- Zr4TiZn (#123): PBEsol (remark: without LO-TO splitting) highest zone-center phonon frequency 226 cm-1
- Ni3Se4O10Cl2 (#12): r2SCAN+U elastic constant (C46) 5.7 GPa
- VNi2Pt2 (C2/c): r2SCAN states at the Fermi level per eV per atom of its element (V 3d) 1.30, states at the Fermi level per eV per atom of its element (Ni 3d) 1.04, states at the Fermi level per eV per atom of its element (Pt 5d) 0.54
- alpha-zinc pyrovanadate: r2SCAN electron mass (at 16° from the normal to the bc plane) 1.9 m_e, electron mass (at 16° from c) 2.3 m_e, electron mass (along b) 18 m_e
- 3R-tungsten diselenide, Ta-for-W substitution (TaW): r2SCAN+rVV10 with HSE06 band edges transition level above valence band (0/-1) 0.09 eV, transition level below conduction band (0/-1) 1.45 eV
- ordered Cd0.2Hg0.4Zn0.4Se (#119), -1% biaxial strain in the (001) plane: PET-OMat-S (machine-learned potential) (remark: without LO-TO splitting) highest zone-center phonon frequency 204 cm-1
- Ta2Te3 (C2/m): optB86b-vdW density 9.44 g/cm³, energy above competing phases -11 meV/atom, states at Fermi level 0.48 per eV per atom
- SrAu2Sn2 (P4/nmm): r2SCAN volume 25.2 Å³/atom
- NiGa2TeO6 (#15), at 300 K: r2SCAN+U lattice thermal conductivity 7.7 W/(m K), isotopically pure lattice thermal conductivity 7.8 W/(m K), lattice thermal conductivity in 100 nm grains 4.8 W/(m K), lattice thermal diffusivity 2.9 mm²/s, isochoric heat capacity 2.67 MJ/(m³ K), heat capacity weighted anharmonic linewidth percent of frequency 1.8
- RbInCl2F2 (P4/mmm): r2SCAN+rVV10 hole mass (in the ab plane) 2.6 m_e, hole mass (along c) 0.71 m_e
- LaAu8Ga4 (#139): r2SCAN states at the Fermi level 0.34 per eV per atom
- Na3Y2NpSe6 (#12): r2SCAN+rVV10 calculated least direct gap 1.26 eV, calculated band gap with spin-orbit coupling 1.02 eV
- NaGaSi2O6 clinopyroxene: r2SCAN highest polar longitudinal frequency 1168 cm-1
- BaSrSiO4 (#19): r2SCAN largest longitudinal e 0.08 C/m², largest longitudinal d 0.9 pC/N, largest shear d 2.8 pC/N, size of hydrostatic d 0.0 pC/N, largest longitudinal g 7.4 mV m/N, largest thickness coupling k2 0.0 %
- Y4Pt3Sn (#25): r2SCAN states at the Fermi level per eV per atom of its element (Y 4d) 0.87, states at the Fermi level per eV per atom of its element (Pt 5d) 0.14, states at the Fermi level per eV per atom of its element (Sn 5s) 0.026, states at the Fermi level per eV per atom of its element (Sn 5p) 0.62
- Mg5Cu4Ag (#123): r2SCAN unscreened plasma energy of free electrons 8.25 eV, least unscreened plasma energy over polarisations 7.93 eV, lowest plasmon 11.52 eV, plasmonic quality −ε1/ε2 at 633 nm 0.81, sunlight absorbed by an opaque piece 18 %, daylight through a 10 nm film 21 %